Computed values

orthorhombic Sc3RhIn2AlGe2 in Amm2
functional: r²SCAN
energy above hull: 45 meV/atom
cohesive energy: 4.51 eV/atom
states at Fermi level: 0.34 per eV per atom
unenhanced Sommerfeld coefficient: 7.20 mJ/(mol K²)
density: 6.23 g/cm³

orthorhombic SrPt5Sb2 in Immm
functional: r²SCAN
energy above hull: 107 meV/atom
cohesive energy: 4.93 eV/atom
states at Fermi level: 0.67 per eV per atom
unenhanced Sommerfeld coefficient: 12.72 mJ/(mol K²)
density: 13.49 g/cm³
formation energy with spin-orbit coupling: -0.477 eV/atom

trigonal CMo2 in P-3m1, under biaxial strain of +1.5% in the (10-10) plane
functional: PBEsol+DMFT
electronic heat capacity coefficient γ: 3.774 mJ/(mol K²)
lab value: unstrained CMo2 (alpha-CMo2, orthorhombic, Pbcn): Sommerfeld coefficient 6.81 mJ/(mol K²) (polycrystal, nominal composition Mo0.65C0.35, calorimetry)

hexagonal Ti3ZnN in P63/mmc
functional: PBEsol+DMFT
electronic heat capacity coefficient γ: 4.610 mJ/(mol K²)

a-Hf-Y-Al-O-N (cation ratio Hf:Y:Al = 60:30:10, N/(N+O) = 0.5)
functional: r2SCAN+rVV10
remark: a learned potential made the glass
vibrational entropy at 300 K: 2.48 k_B per atom
zero-point energy: 67.2 meV/atom

tetragonal MoNi6Cu in P4/mmm
functional: r²SCAN
energy above hull: 20 meV/atom
cohesive energy: 4.69 eV/atom
states at Fermi level: 0.68 per eV per atom
unenhanced Sommerfeld coefficient: 12.88 mJ/(mol K²)
density: 9.57 g/cm³

rhombohedral BaYTe2 in R3m
functional: r2SCAN+rVV10
energy above hull: 74 meV/atom
cohesive energy: 4.67 eV/atom
states at Fermi level: 0.67 per eV per atom
unenhanced Sommerfeld coefficient: 6.32 mJ/(mol K²)
density: 5.72 g/cm³
formation energy with spin-orbit coupling: -1.764 eV/atom

hexagonal Mg2RhSi3 in P63/mmc
functional: r²SCAN
energy above hull: 124 meV/atom
cohesive energy: 4.11 eV/atom
states at Fermi level: 0.22 per eV per atom
unenhanced Sommerfeld coefficient: 3.06 mJ/(mol K²)
density: 4.07 g/cm³

monoclinic Mg(HSeO3)2·4H2O in C2/c
functional: r2SCAN+rVV10
isochoric heat capacity (50 K): 62 J/(mol K)
isochoric heat capacity (100 K): 133 J/(mol K)
isochoric heat capacity (200 K): 232 J/(mol K)
isochoric heat capacity (298 K): 304 J/(mol K)
isochoric heat capacity (600 K): 412 J/(mol K)
isochoric heat capacity (1000 K): 472 J/(mol K)

tetragonal Cu9Fe9S16 in P-42m
functional: r²SCAN
energy above hull: 32 meV/atom
cohesive energy: 4.14 eV/atom
states at Fermi level: 0.27 per eV per atom
unenhanced Sommerfeld coefficient: 22.1 mJ/(mol K²)
density: 4.44 g/cm³
lab value: density 4.37 g/cm³ (mooihoekite, calculated from unit cell, X-ray)

orthorhombic WMoCo in Fddd
functional: r²SCAN
energy above hull: 119 meV/atom
cohesive energy: 5.99 eV/atom
states at Fermi level: 0.68 per eV per atom
unenhanced Sommerfeld coefficient: 4.77 mJ/(mol K²)
density: 13.49 g/cm³
formation energy with spin-orbit coupling: 0.120 eV/atom

trigonal ZrWNbC3 in P3m1
functional: PBEsol+DMFT
electronic heat capacity coefficient γ: 5.202 mJ/(mol K²)